With r2SCAN+rVV10, we obtain for C12H12N2O3S (space group P-1) a stiffness matrix element C44 of 9.3 GPa, a stiffness matrix element C55 of 8.2 GPa, a stiffness matrix element C66 of 6.2 GPa, a stiffness matrix element C14 of -1.4 GPa, a stiffness matrix element C15 of -0.1 GPa and a stiffness matrix element C16 of 0.7 GPa. Calculations on Ti4NbRu (space group C2/m) with r2SCAN yield a stiffness matrix element C11 of 251 GPa, a stiffness matrix element C12 of 117 GPa, a stiffness matrix element C13 of 97.9 GPa, a stiffness matrix element C22 of 213 GPa, a stiffness matrix element C23 of 121 GPa and a stiffness matrix element C33 of 233 GPa. With r2SCAN+U, we obtain for Mn3Cr3O8 (space group C2/m) a stiffness matrix element C44 of 44.1 GPa, a stiffness matrix element C55 of 57.9 GPa, a stiffness matrix element C66 of 66.8 GPa, a stiffness matrix element C15 of -17.0 GPa, a stiffness matrix element C25 of 20.3 GPa and a stiffness matrix element C35 of -4.4 GPa. Calculations on Ir2ZnB (space group Cmcm) with r2SCAN yield a stiffness matrix element C44 of 110 GPa, a stiffness matrix element C55 of 90.0 GPa and a stiffness matrix element C66 of 96.8 GPa. Calculations on Sc3MgIr4 (space group R-3m) with r2SCAN yield a stiffness matrix element C11 of 287 GPa, a stiffness matrix element C12 of 120 GPa, a stiffness matrix element C13 of 114 GPa, a stiffness matrix element C33 of 293 GPa, a stiffness matrix element C44 of 76.9 GPa and a stiffness matrix element C14 of -8.4 GPa. Calculations on BaTeF6 (space group P2_1/c) with r2SCAN yield a stiffness matrix element C11 of 66.2 GPa, a stiffness matrix element C12 of 18.4 GPa, a stiffness matrix element C13 of 21.2 GPa, a stiffness matrix element C22 of 48.3 GPa, a stiffness matrix element C23 of 27.3 GPa and a stiffness matrix element C33 of 61.9 GPa. Calculations on CaLaY2Te4 (space group P2/m) with r2SCAN+rVV10 yield a stiffness matrix element C11 of 97.1 GPa, a stiffness matrix element C12 of 30.6 GPa, a stiffness matrix element C13 of 48.6 GPa, a stiffness matrix element C22 of 98.0 GPa, a stiffness matrix element C23 of 49.8 GPa and a stiffness matrix element C33 of 79.5 GPa. With r2SCAN, we obtain for Ta4GeB (space group P4/mcc) a stiffness matrix element C11 of 409 GPa, a stiffness matrix element C12 of 137 GPa, a stiffness matrix element C13 of 153 GPa, a stiffness matrix element C33 of 385 GPa, a stiffness matrix element C44 of 163 GPa and a stiffness matrix element C66 of 165 GPa. Calculations on Y3ONSe2 (space group C2/m) with r2SCAN yield a stiffness matrix element C44 of 55.1 GPa, a stiffness matrix element C55 of 29.8 GPa, a stiffness matrix element C66 of 53.4 GPa, a stiffness matrix element C15 of 10.5 GPa, a stiffness matrix element C25 of 6.3 GPa and a stiffness matrix element C35 of 21.1 GPa. Calculations on CuSc6Se5 (space group C2/m) with r2SCAN yield a stiffness matrix element C46 of 13.8 GPa. Calculations on sodium ditellurite (Na2Te2O5) (space group C2/c) with r2SCAN yield a stiffness matrix element C11 of 95.3 GPa, a stiffness matrix element C12 of 20.5 GPa, a stiffness matrix element C13 of 20.4 GPa, a stiffness matrix element C22 of 52.3 GPa, a stiffness matrix element C23 of 23.7 GPa and a stiffness matrix element C33 of 47.7 GPa. Calculations on SrOs2P2 (space group I4/mmm) with r2SCAN yield a stiffness matrix element C11 of 260 GPa, a stiffness matrix element C12 of 112 GPa, a stiffness matrix element C13 of 59.8 GPa, a stiffness matrix element C33 of 93.8 GPa, a stiffness matrix element C44 of 27.7 GPa and a stiffness matrix element C66 of 128 GPa. With r2SCAN, we obtain for KAu4Sn6 (space group Fddd) a stiffness matrix element C44 of 17.3 GPa, a stiffness matrix element C55 of 35.3 GPa and a stiffness matrix element C66 of 24.1 GPa. With r2SCAN, we obtain for RhPdPtSn (space group Pmmm) a stiffness matrix element C44 of 82.9 GPa, a stiffness matrix element C55 of 79.6 GPa and a stiffness matrix element C66 of 85.4 GPa. Calculations on Ba8SrGa2 (space group C2/m) with r2SCAN yield a stiffness matrix element C11 of 17.9 GPa, a stiffness matrix element C12 of 8.5 GPa, a stiffness matrix element C13 of 6.9 GPa, a stiffness matrix element C22 of 16.7 GPa, a stiffness matrix element C23 of 9.0 GPa and a stiffness matrix element C33 of 18.7 GPa. Calculations on Ta4MoMn (space group P4/mmm) with r2SCAN yield a stiffness matrix element C11 of 412 GPa, a stiffness matrix element C12 of 133 GPa, a stiffness matrix element C13 of 153 GPa, a stiffness matrix element C33 of 364 GPa, a stiffness matrix element C44 of 74.0 GPa and a stiffness matrix element C66 of 76.6 GPa.